First-principles data

FeOCl (Cm), transition: Curie
functional: r²SCAN+U fit to orders, Monte Carlo
TC from Jij fitted to energies of spin configurations: 239 K

VO2(M1) (P2_1/c, no. 14)
functional: r²SCAN+U fit to orders, Monte Carlo
TC from Jij fitted to energies of spin configurations: 222 K

KCrS2O8 (P-3, no. 147)
functional: r²SCAN+U fit to orders, Monte Carlo
TC from Jij fitted to energies of spin configurations: 4 K

LiNiF3 (P1), transition: Curie
functional: r²SCAN+rVV10 fit to orders, Monte Carlo
TC from Jij fitted to energies of spin configurations: 49 K

WVCr2O8 (Immm, no. 71), transition: Curie
functional: PBE+U fit to orders, Monte Carlo
TC from Jij fitted to energies of spin configurations: 121 K

LuVO3 (Pnma)
functional: r²SCAN fit to orders, Monte Carlo
TC from Jij fitted to energies of spin configurations: 97 K

Ba2CrRuO6 (P63mc), transition: Curie
functional: r²SCAN fit to orders, Monte Carlo
TC from Jij fitted to energies of spin configurations: 634 K